According to r2SCAN, Ir<sub>3</sub>YB<sub>2</sub> (space group C2/m) has a unit-cell volume (24 atoms) of 335.0 Å³.